Computed values

DFT (r2SCAN) gives HfBiNd<sub>2</sub>O<sub>4</sub> (P4/mmm, tetragonal) a K<sub>0</sub> of 106 GPa.

r²SCAN + SOC predicts that holes in Hg2CdSe2S (Cmc21) (remark: The undoped crystal's own electrons and holes change the coefficient by 10 μV/K or more up to 10¹⁹ per cm³ at 300 K, up to 10¹⁹ at 600 K and up to 10²⁰ at 900 K, and the second set's often at heavier doping and lower temperature too. Those values, of which some even have their sign reversed, hang on the gap, and on giving electrons and holes the same relaxation time. r2SCAN usually makes a gap too narrow. HSE06 gives these bands a gap of 0.54 eV) has a maximum power factor per unit relaxation time (PF/τ) at 300 K of 7.0 ×10¹⁰ W/(m K² s), a maximum power factor per unit relaxation time (PF/τ) at 600 K of 23 ×10¹⁰ W/(m K² s) and a maximum power factor per unit relaxation time (PF/τ) at 900 K of 39 ×10¹⁰ W/(m K² s).

DFT (r2SCAN) predicts that In2O3 (Pbca) has a total (electronic + ionic) dielectric constant of 12.8.

r²SCAN+rVV10 gives NbAsSe<sub>5</sub> (P2<sub>1</sub>/m, monoclinic) an exfoliation energy per unit area of 25.6 meV Å⁻², an energy of exfoliation of 71 meV per atom, a single-layer electronic density of states at the Fermi energy of 0.39 per eV per atom, a work function W of the 2D sheet of 4.77 eV and an out-of-plane distance between a layer's outermost nuclei of 7.62 angstrom.

PET-OMAD-S (machine-learned potential) predicts that Ba3Al2Zn (P4/mmm) has a lowest optical-branch frequency at the BZ center (negative for an imaginary mode) of 51.45 cm^-1.

r²SCAN+rVV10 predicts that the (100) surface plane of Bi<sub>2</sub>MgBa<sub>2</sub> (Cmc2<sub>1</sub>, orthorhombic) (Bi2MgBa2 termination above Bi2MgBa2, from the bulk band edges) has a CBM depth below vacuum of 2.83 eV.

r²SCAN+rVV10 predicts that the (103) surface plane of Sr<sub>4</sub>As<sub>2</sub>O (I4/mmm, tetragonal) (a half-occupied layer of Sr termination above As, from the bulk band edges) has a CBM depth below vacuum of 0.61 eV.

r²SCAN+rVV10 gives orthorhombic YFeO<sub>3</sub> (001)/cubic SrTiO<sub>3</sub> (110) a work of separation per unit area of 2.91 J/m², a shortest nearest-neighbour distance across the interface of 1.90 angstrom and an interface dipole potential of -0.0602 eV.

r²SCAN+rVV10 predicts that C<sub>14</sub>H<sub>12</sub>Br<sub>4</sub> (P-1, triclinic) has an electron band mass of 1.10 m₀.

DFT (r2SCAN) predicts that VMgN<sub>2</sub> (P2/c, monoclinic) has an enthalpy of formation of -1.15 eV atom⁻¹.

DFT (r2SCAN) gives Pd<sub>7</sub>Hf (I4/mmm, tetragonal) a R(450 nm) of 58 %, a R(550 nm) of 63 %, a R(633 nm) of 61 % and a R(650 nm) of 61 %.

DFT (r2SCAN) gives the (221) surface plane of AlMn<sub>3</sub>B (Pm-3m, cubic) a surface energy per unit area of 1.82 J/m².

r²SCAN+U ΔSCF, scaled to measurement predicts that Gd3O(CO3)3(OH) (C2) (site: Gd6) has an est. first 4f-to-5d transition energy of Ce(III) in absorption of 3.38 eV.

DFT (r2SCAN) gives Rh<sub>4</sub>WMgY<sub>3</sub> (I4mm, tetragonal) a shear modulus of 39 GPa and a Young's modulus of elasticity of 105 GPa.

r²SCAN+rVV10 gives face-centered cubic Au (111)/columbite-type CaNb<sub>2</sub>O<sub>6</sub> (100) (remark: this method failed a lab check: work of separation) a work of separation per unit area of 0.505 J/m².

r²SCAN+U shifted to the HSE06 gap predicts that double perovskite MoMnBa<sub>2</sub>O<sub>6</sub> has an α at 589 nm (direct transitions only) of 0.00 per μm and an ideal solar cell efficiency for a 0.5 μm thick absorber with direct absorption only of 7.2 %.

r²SCAN+U+rVV10 predicts that Na2PbMnCl6 (R3) has a maximum sphere-projected spin moment of 4.49 μ_B.

r²SCAN+rVV10 gives Nb3BrCl7 (Cm) a shear modulus of 17.7 GPa, a Young's modulus of elasticity of 44.6 GPa, a Poisson's ratio of 0.26, a volumetric mass density of 4.00 g/cm3, an inverse volume compressibility of 23.7 GPa and a universal anisotropy factor A<sub>U</sub> of 6.2.

DFT (r2SCAN) gives Sn<sub>4</sub>AgRh<sub>3</sub>Sr<sub>2</sub> (P-4m2, tetragonal) a ħω_p (intraband, unscreened) of 4.12 eV, a lowest unscreened intraband plasma energy over electric-field directions of 2.81 eV, a first (lowest) plasmon energy of 11.84 eV, a negative of the ratio of the real to the imaginary part of the permittivity at 633 nm of 0.60, an absorptance averaged over the solar spectrum in the opaque limit of 35 % and a fraction of daylight transmitted by a 10-nm-thick film of 44 %.

DFT (r2SCAN) gives crystalline BeNi deposited on a-HfO<sub>2</sub>, interfacial oxygen 4.5 nm⁻² (remark: a learned potential made the glass) an electrode work function (WF) after interface cleavage of 4.884 eV and an unrelaxed work of adhesion of 2.732 J/m².

DFT (r2SCAN) predicts that Ir<sub>2</sub>RhFe<sub>3</sub> (Cmmm, orthorhombic) has a Fe–Ir nearest-neighbor distance of 2.58 angstrom and a Fe–Rh nearest-neighbor distance of 2.58 angstrom.

r²SCAN+rVV10 gives TlTaSBr4 (C2) an EFG V<sub>zz</sub> (S) of -2.10 ×10²¹ V/m², an asymmetry parameter η of the S EFG tensor of 0.66, a S quadrupolar coupling constant C<sub>Q</sub> (absolute value) of 3.53 MHz and a frequency of the uppermost S NQR line of 1.89 MHz.

DFT (r2SCAN) gives AgNa<sub>2</sub>P<sub>4</sub>O<sub>12</sub> (C2/c, monoclinic) an energy above the hull (EAH) of 0.0 meV per atom, a cohesive energy per atom of 4.90 eV atom⁻¹ and a volumetric mass density of 3.00 g/cm3.

DFT (r2SCAN) predicts that Pb4HgF10 (R-3m) has an average QTAIM atomic volume of Pb of 20.8 Å^3, an average QTAIM atomic volume of Hg of 18.1 Å^3 and an average QTAIM atomic volume of F of 14.6 Å^3.

r²SCAN with HSE06 band edges predicts that F on O's site in β-Li3PO4 (Pmn21) (site 2a at 0 0.82 0.83) (remark: further charges may be stable) has a charge-state transition level (+/−) referenced to the VBM of 5.08 eV and a charge-state transition level (+/−) under the CBM of 2.94 eV.

hybrid DFT (HSE06) predicts that berlinite (aluminium phosphate) (P3<sub>1</sub>21, trigonal) has a calculated lowest direct bandgap of 7.80 eV.

r²SCAN+D3(BJ) gives dehydroxylated pyrophyllite (Al<sub>2</sub>Si<sub>4</sub>O<sub>11</sub>) a lowest optical-branch frequency at the BZ center (negative for an imaginary mode) of 81.08 cm^-1.

DFT (r2SCAN) predicts that Pr2Te4O11 (C2/c) (remark: without LO-TO splitting) has a highest optical phonon frequency at Γ of 794 cm^-1.

DFT (r2SCAN) predicts that NbHf<sub>3</sub>C<sub>2</sub>N<sub>2</sub> (R-3m, rhombohedral) has an enthalpy of formation of -1.42 eV atom⁻¹.

r²SCAN+rVV10 predicts that UP2S7 (Fddd) (at 600 K) has a force from third-order IFCs as % of that from second-order IFCs at classical thermal displacements of 23, a Γ<sub>4ph</sub> as a percentage of Γ<sub>total</sub> for heat-carrying phonons of 13 and an off-diagonal contribution to lattice thermal conductivity in percent of 21.

DFT (r2SCAN) predicts that Y6CrSi2S14 (P1) has a K<sub>0</sub> of 72 GPa.

r²SCAN+rVV10 gives cubic SrF<sub>2</sub> (110)/orthorhombic perovskite SrRuO<sub>3</sub> (100) (remark: an idealized interface; this method failed its lab check) a clamped-ion inverse interface capacitance of 3.3 m²/F and an added EOT (electronic response only) of 1.1 angstrom.